Simulation summary

formula, space group, functional, remark, result, measured
YDyTb₂N₄, P2/m, r2SCAN, 4f levels left out, energy above the convex hull 1 meV per atom; ρ_calc 8.78 g/cm³, -
Fr2SnPo3, C2/m, r2SCAN+rVV10, -, energy above the convex hull 28 meV per atom; ρ_calc 6.70 g/cm³; spin-orbit-corrected formation energy per atom -0.640 eV/atom, -
Li2PbF6, P-31m, r2SCAN, -, energy above the convex hull 0.0 meV per atom; cohesive energy (E_coh) 3.89 eV/atom; ρ_calc 5.51 g/cm³; spin-orbit-corrected formation energy per atom -2.603 eV/atom, -
K3Cu3Ta2S8, C2/c, r2SCAN+rVV10, -, energy above the convex hull 0.0 meV per atom; cohesive energy (E_coh) 4.65 eV/atom; ρ_calc 3.93 g/cm³; spin-orbit-corrected formation energy per atom -1.116 eV/atom, -
Li2Ca3Cl8, Cmce, r2SCAN+rVV10, -, energy above the convex hull 36 meV per atom; cohesive energy (E_coh) 4.13 eV/atom; ρ_calc 2.12 g/cm³, -
BaSeO3, R3c, r2SCAN, -, energy above the convex hull 80 meV per atom; cohesive energy (E_coh) 4.60 eV/atom; ρ_calc 5.37 g/cm³, -
AlNd₂O₃N, I4mm, r2SCAN, 4f levels left out, energy above the convex hull 22 meV per atom; ρ_calc 7.26 g/cm³, "density 7.23 g/cm³ (tetragonal, X-ray density from lattice parameters)"
C₁₄H₉IN₂, P-1, r2SCAN+rVV10, -, energy above the convex hull 298 meV per atom; cohesive energy (E_coh) 5.28 eV/atom; ρ_calc 1.91 g/cm³; spin-orbit-corrected formation energy per atom 0.102 eV/atom, -
TlRbFr₂Br₆, Fm-3m, r2SCAN+rVV10, -, energy above the convex hull 40 meV per atom; ρ_calc 4.92 g/cm³; spin-orbit-corrected formation energy per atom -1.435 eV/atom, -
KRbAs₂S₄, C2, r2SCAN+rVV10, -, energy above the convex hull 44 meV per atom; cohesive energy (E_coh) 3.26 eV/atom; ρ_calc 2.87 g/cm³, -
FePSe, P2₁/c, r2SCAN, -, energy above the convex hull 124 meV per atom; cohesive energy (E_coh) 3.79 eV/atom; ρ_calc 6.36 g/cm³, "density 6.2 g/cm³ (arsenopyrite type, 298 K, X-ray density)"
C₂₈H₃₂B₂N₈O₂S₄U, P-1, r2SCAN+rVV10, -, energy above the convex hull 216 meV per atom; cohesive energy (E_coh) 4.95 eV/atom; ρ_calc 1.87 g/cm³; spin-orbit-corrected formation energy per atom -0.202 eV/atom, -
Zn₂HgMgS₄, I-42m, r2SCAN, -, energy above the convex hull 31 meV per atom; cohesive energy (E_coh) 3.06 eV/atom; ρ_calc 4.61 g/cm³; spin-orbit-corrected formation energy per atom -0.944 eV/atom, -
BaCuFeF7, Cc, r2SCAN+U, -, energy above the convex hull 11 meV per atom; ρ_calc 4.91 g/cm³, -
C₂₀H₁₆N₄O₁₆Yb₂, P-1, r2SCAN+rVV10, -, energy above the convex hull 127 meV per atom; cohesive energy (E_coh) 5.35 eV/atom; ρ_calc 2.72 g/cm³; spin-orbit-corrected formation energy per atom -0.861 eV/atom, -
PaLaSi₂O₈, I-4m2, r2SCAN, -, energy above the convex hull 48 meV per atom; cohesive energy (E_coh) 6.99 eV/atom; ρ_calc 5.85 g/cm³; spin-orbit-corrected formation energy per atom -3.464 eV/atom, -